AlPd$_2$Sc$_4$ [R$\bar{3}$m, #166]; r2SCAN; minimum Sc–Pd interatomic distance: 2.74 Å; minimum Sc–Al interatomic distance: 2.91 Å